Calculated properties

GaBNAs (P-6m2) was studied in PBEsol+D3(BJ), where its volume of the unit cell equals 61.19 Å³, its number of atoms in the cell equals 4 and its volume per atom equals 15.30 Å³.
SrAl2C2 (P-3m1) was studied in DFT (PBEsol), where its volume of the unit cell (Z = 1) equals 69.89 Å³.